Computed values

Calculations on Ca₈CdTl₂ [C2/m] with r2SCAN yield a total spin magnetization with SOC of 0.25 μB per formula unit.
Calculations on TlV(SO4)2 [P-3] with r2SCAN+U yield a 3p-projected electron count per S site in the occupied bands of 1.2, a VBM-referenced center of mass of the occupied S 3p partial DOS of -7.53 eV, a 2p-projected electron count per O site in the occupied bands of 4.9 and a VBM-referenced center of mass of the occupied O 2p partial DOS of -4.25 eV.